compound; symmetry; functional; abs. cross section per particle volume (small sphere in water, 400–700 nm) [μm²/μm³]; abs. cross section per particle volume (small sphere in water, 700–1350 nm) [μm²/μm³]
HoNiSn; P-62m, No. 189; r2SCAN; 13; 3.4
NiAs-type PtSn; P6_3/mmc, No. 194; r2SCAN; 17; 7.5
MgNi5B2; Immm, No. 71; r2SCAN; 18; 4.2
CaPt3; R-3m, No. 166; r2SCAN; 18; 3.9
Sc2Ru5InSi2; P4/mbm; r2SCAN; 10; 6.9
Mg4Zr; I4/mmm; r2SCAN; 9.8; 3.1
CaAg6Ga6; Immm, No. 71; r2SCAN; 12; 2.7
Ti2MoSi6; C222; r2SCAN; 8.2; 5.2
ScCo4Ge6; I-42m, No. 121; r2SCAN; 9.2; 4.0
La2C2F; C2/c, No. 15; r2SCAN; 29; 7.6
YNbRu2; P4/mmm, No. 123; r2SCAN; 9.6; 4.2
Ta7W; R-3m; r2SCAN; 16; 5.2
D022 TiAl3; I4/mmm, No. 139; r2SCAN; 8.7; 4.7
ScRu5Ga6; Immm, No. 71; r2SCAN; 15; 5.1
YAl8; I4/mmm; r2SCAN; 5.8; 1.9
ScRh2P2; I4/mmm, No. 139; r2SCAN; 18; 4.5
MgMnPt2; P4/mmm, No. 123; r2SCAN; 19; 4.5
ScCuIn2; Cmcm; r2SCAN; 12; 4.5
Ti6ON; P-31c; r2SCAN; 14; 4.3
La2ScRh3Ge4; P-4m2; r2SCAN; 20; 6.8
Fe2NiRh; Cmmm, No. 65; r2SCAN; 11; 4.8
PdIn4; P4/mmm; r2SCAN; 12; 3.0
Ca2Pd5Zn4; Fmmm, No. 69; r2SCAN; 23; 4.9
Ca2Au2AsP; P-6m2; r2SCAN; 12; 2.8